Computed values

According to MACE-MPA-0 (machine-learned potential), Hf2Sc2IrNi2Zn in R-3m (2 + 2 superlattice) has an enthalpy of formation of -0.6 eV atom⁻¹. According to r2SCAN+rVV10 with HSE06 band edges, a V_Sb center in Ba3Sb2S7 in C2/c (site 8f at 0.23 0.03 0.99) (remark: further charges may be stable) has a N_unpaired (q = +2) of 1, a N_unpaired (q = +1) of 0.00 and a N_unpaired (q = -1) of 0.00. At the PET-OMAD-S (machine-learned potential) level, Ga2AlPN2 in Imm2 shows a Debye temperature derived from elastic moduli of 527.5 K. At the r²SCAN level, copper osmium oxide (CuOsO4) in P2/c shows a mean atomic volume of 10 Å3/atom. According to r²SCAN, rhodium vanadium sulfide (Rh3VS4) in P-43m has a rhodium electric field gradient (Vzz) of -2.44 ×10²¹ V/m², an electric field gradient asymmetry η at the rhodium nucleus of 0.00, a vanadium electric field gradient (Vzz) of 0.00 ×10²¹ V/m², a sulfur electric field gradient (Vzz) of -10.9 ×10²¹ V/m², an electric field gradient asymmetry η at the sulfur nucleus of 0.00 and an absolute value of the nuclear quadrupole coupling constant of sulfur of 18.3 MHz. At the r²SCAN level, AcAlTeO6 in P-31c shows an electron DOS effective mass of 0.53 mₑ, a CB effective density of states at 300 K of 9.6e+18 per cm³, an energy distance from the lowest conduction band to the next of 0.49 eV, a mh* of 3.1 mₑ, a hole DOS mass mdh of 12 mₑ and an effective density of states in the valence band at 300 K of 1.1e+21 per cm³. At the DD-PBE0 level, a Sr_Ti center in rhombohedral barium metatitanate in R3m (1 in 7) (remark: doubtful: the moment doesn't fit the electron count, so bands are partly filled on this k-mesh) shows a calculated largest spacing between adjacent energy levels near the Fermi level of 3.708 eV, a calculated HOMO-LUMO gap of 0.000 eV, a total spin magnetic moment of the cell of 1.25 Bohr magnetons and a largest single-site spin moment (m_max) of 0.141 Bohr magnetons. As measured, undoped BaTiO3 (tetragonal, P4mm) has a band gap of 3.3 eV. According to r²SCAN, AlB2-type yttrium diboride in P6/mmm has a mean Bader effective charge QB of Y of 1.64 e and a mean Bader effective charge QB of B of -0.82 e. At the r2SCAN+U level, barium iron niobium oxide (BaFe2Nb2O9) in Fmm2 shows a distance to the convex hull of 107 meV atom⁻¹ and a density ρ of 4.80 g/cm^3. At the r2SCAN with the coupling to phonons level, Ti2Nb2Zn intermetallic in I4/mmm (spin-orbit: if heavy) shows a r2SCAN electronic specific heat coefficient γ, including any spin-orbit correction of 23.24 mJ/(mol K²). According to r²SCAN, hafnium iron phosphide (HfFe6P4) in P-6m2 has a hafnium electric field gradient (Vzz) of -8.84 ×10²¹ V/m², an electric field gradient asymmetry η at the hafnium nucleus of 0.00, an absolute value of the nuclear quadrupole coupling constant of hafnium of 720 MHz and a highest Hf NQR frequency of 154 MHz. According to r2SCAN+U, barium manganese ruthenium oxide (Ba3MnRu2O9) in P-3m1 (at 600 K) has a lattice contribution to the thermal conductivity of 2.5 W/m-K, an isotopically pure κph of 2.5 W/m-K, a phonon thermal conductivity for a grain size of 100 nm of 2.1 W/m-K, a phononic thermal diffusivity of 0.84 mm²/s, a volumetric heat capacity at constant volume of 2.95 MJ/(m³ K) and a specific-heat-weighted anharmonic phonon linewidth in percent of frequency of 5.1. At the r²SCAN level, inverse Heusler Mn2RuSn in F-43m (-0.5% biaxial strain in the (111) plane) shows a lowest zone-center optical phonon frequency (negative if imaginary) of 146.8 cm-1. According to r²SCAN, EuMnPO in Pmc21 has an enthalpy of formation of -1.7 eV atom⁻¹. According to r²SCAN, monoclinic lutetium sesquioxide in C2/m has a first moment of the normalized lutetium partial phonon density of states of 139 cm-1 and a first moment of the normalized oxygen partial phonon density of states of 420 cm-1. At the r²SCAN level, MgGeP2O8 in C2/m (+2% uniaxial strain along [001]) shows a total energy per atom referenced to zero strain of 1.435 meV atom⁻¹ and a longitudinal stress in uniaxial tension (+) or compression (−) of 2.157 GPa.